First-principles data

## IrGaAl in Pnma, No. 62
r²SCAN results
resistivity times mean free path along worst axis: 50.4 ×10⁻¹⁶ Ω m²